Ag7Hf6F31 (R-3) / r2SCAN shifted to the HSE06 gap / onset of direct absorption at 1 per μm: 5.64 eV / theoretical onset above band gap: 0.81 eV / onset of direct absorption at 10 per μm: 7.81 eV / direct absorption at 589 nm: 0.00 per μm / efficiency of an ideal solar cell 0.5 μm thick by direct absorption: 0.0 %
HgMoO4 (C2/c), holes / r2SCAN + SOC / highest power factor over relaxation time (300 K): 13 ×10¹⁰ W/(m K² s) / highest power factor over relaxation time (600 K): 31 ×10¹⁰ W/(m K² s) / highest power factor over relaxation time (900 K): 41 ×10¹⁰ W/(m K² s)
LiCa2C3H (P4/mbm) / r2SCAN / static permittivity: 35
Mn5Fe2Ni7 (P4/mmm), +1.2% biaxial strain in the (001) plane / PBEsol / density of states within about 0.4 eV of the Fermi level: 0.921 states/eV per atom / spin polarisation near the Fermi level: -39.26 % / largest spin moment on one atom: 3.459 μB / energy relative to the unstrained cell: 1.996 meV/atom / mean in-plane stress, positive in tension: 2.774 GPa
LaZnAsN (R3m), (11-20) surface, 4.0 Å film / PBEsol / work function: 3.9 eV
C15H15Hf (P63/m) / r2SCAN+rVV10 / net moment: 0.0 μB/atom
CuGa2AsTe2 (I-4m2), Te vacancy (VTe) / DD-RSH-CAM (remark: further charges may be stable) / transition level above valence band (0/-2): 0.74 eV / transition level below conduction band (0/-2): 0.43 eV
NaLi2CrO4 (I-42m), neutral Li-on-Cr antisite (LiCr), 32-atom cell / HSE06 / theoretical gap between filled and empty levels: 1.251 eV / net spin moment of the cell: 3 μB / largest spin moment on one atom: 0.939 μB
ScAuGa (P-62m) / HSE12s / theoretical band gap: 0.0 eV
Zr3NiPt2ZnIn2 (Amm2) / r2SCAN (remark: metallic, and in good metals electrons carry most of the heat) / bulk over shear modulus: 2.12 / longitudinal sound speed: 4.82 km/s / transverse sound speed: 2.59 km/s / mean sound speed: 2.90 km/s / Debye temperature: 328 K / minimum lattice thermal conductivity: 0.81 W/(m K)
Sr2AgZn (Amm2) / r2SCAN / electrons per atom (filled shells, Ag 4d): 9.9 / band centre from the Fermi level (filled shells, Ag 4d): -5.09 eV / electrons per atom (filled shells, Zn 3d): 10 / band centre from the Fermi level (filled shells, Zn 3d): -7.42 eV
Cu2NiSnSe4 (P1) / r2SCAN shifted to the HSE06 gap / refractive index at 589 nm (at 40° from a): 2.69 / refractive index at 589 nm (at 24° from c): 2.84 / refractive index at 589 nm (at 37° from b): 2.78
Fe7Co (I4/mmm) / r2SCAN / site moments (Co): 1.93 μB
magnesium cobalt hydride (I4mm) / r2SCAN + SOC / valence spin splitting: 0.00 meV / valence spin splitting coefficient α: 0.11 eV Å / conduction spin splitting: 0.00 meV
AgPb2NpS5 (Cmc21) / r2SCAN+rVV10 / energy of formation: -0.9 eV/atom
a-SnMgGaOx (Sn:Mg:Ga = 76:18:6) / r2SCAN+rVV10 (remark: a learned potential made the glass) / mean Born charge (Ga): 3.02 e / mean Born charge (Mg): 2.17 e / mean Born charge (O): -2.04 e / mean Born charge (Sn): 4.05 e
Na2RhNpSe4 (P2/m) / r2SCAN shifted to the HSE06 gap / theoretical onset above band gap: 0.15 eV / onset of direct absorption at 10 per μm: 1.00 eV / direct absorption at 589 nm: 16 per μm / efficiency of an ideal solar cell 0.5 μm thick by direct absorption: 20.9 %
Cu2MnSb (P4/mmm) / r2SCAN / resistivity times mean free path along worst axis: 17.1 ×10⁻¹⁶ Ω m²
diindium pentatelluride(I), In 3d5/2 core level / HSE06 / binding energy from the valence band top: 441.63 eV
ScTiIn2 (P4/mmm) / r2SCAN / volume: 21 Å³/atom
molybdenum trioxide (R3c), electrons / r2SCAN + SOC / Seebeck coefficient at 900 K (doping 1e+18 per cm³): -806 μV/K / Seebeck coefficient at 900 K (doping 1e+19 per cm³): -607 μV/K / Seebeck coefficient at 900 K (doping 1e+20 per cm³): -410 μV/K / Seebeck coefficient at 900 K (doping 1e+21 per cm³): -217 μV/K
alpha-titanium nitride iodide (Pmmn), N-on-I antisite (NI) / HSE06 (remark: further charges may be stable) / transition level above valence band (0/-2): 0.37 eV / transition level below conduction band (0/-2): 0.18 eV
TaNbP2 (Imm2) / r2SCAN / states at Fermi level with spin-orbit coupling: 0.04 per eV per atom / cohesive energy with spin-orbit coupling: 6.23 eV/atom
Ta4WC2N3 (P3m1) / PBEsol / energy of formation: -0.9 eV/atom
Rb5LiO2Te (P4/mmm), O-on-Te antisite (OTe) / r2SCAN+rVV10 with HSE06 band edges / transition level below conduction band (+1/0): 1.42 eV
Ta3ReS8 (P-6m2), +1.5% biaxial strain in the (0001) plane / rev-vdW-DF2 / theoretical band gap: 0.0 eV
Fe3CoPdMn (P3m1), at 10 GPa / r2SCAN / change in volume: -5.699 %
gadolinium tetraboride (P4/mbm) / r2SCAN / unscreened plasma energy of free electrons: 2.82 eV / least unscreened plasma energy over polarisations: 2.21 eV / lowest plasmon: 18.70 eV / sunlight absorbed by an opaque piece: 52 % / daylight through a 10 nm film: 46 % / width of hyperbolic range: 0.00 eV
EuIr2Si2 (I4/mmm) / r2SCAN / electrons per atom (filled shells, Eu 5d): 2.0 / band centre from the Fermi level (filled shells, Eu 5d): -3.81 eV / electrons per atom (filled shells, Eu 4f): 6.7 / band centre from the Fermi level (filled shells, Eu 4f): -0.43 eV / electrons per atom (filled shells, Ir 5d): 8.1 / band centre from the Fermi level (filled shells, Ir 5d): -3.65 eV
Zr4PdSi (P4/mcc) / r2SCAN / quadrupole coupling size (Pd): 109 MHz / highest NQR line (Pd): 32.7 MHz / field gradient Vzz (Si): 4.78 ×10²¹ V/m² / field gradient's asymmetry (Si): 0.00
BaCa2Zn2Ga2 (R-3m) / rSCAN (remark: doubtful: it includes the strain energy of another functional's geometry) / energy of formation: -0.4 eV/atom
BiSn4S7 (Cm) / r2SCAN+rVV10 / energy of formation: -0.5 eV/atom